With PBE+U, we obtain for orthorhombic Mn2SO4 in Pnma a unit cell volume (28 atoms) of 405.2 Å³.
With PBEsol, we obtain for SrNi2F6 in C2/m a conventional cell volume (Z = 2) of 246.5 Å³ and a volume per atom of 13.69 Å³.
Calculations on monoclinic InGaAlSb3 in Cm with PBEsol yield a volume of the conventional unit cell (12 atoms) of 368.6 Å³.
Calculations on cubic Ag3SO4F in P-43m with HSE03+SOC yield a volume of the conventional unit cell (9 atoms) of 129.4 Å³.
With r2SCAN, we obtain for tetragonal CuTl3P2Te2 in P-4m2 a unit-cell volume (Z = 1) of 236.6 Å³.
Calculations on CaCu5-type LaCo5 in P6/mmm with PET-OMat-S (machine-learned potential) yield a volume of the unit cell of 86.89 Å³ and a number of atoms in the cell of 6.
Calculations on tetragonal ZrTiPd in I4mm with PBEsol yield a volume of the conventional unit cell (6 atoms) of 105.0 Å³.
With r2SCAN+D3(BJ)-ATM, we obtain for cubic K2VBr6 in Fm-3m a cell volume of 1066 Å³, a number of formula units Z of 4 and a volume per atom of 29.60 Å³.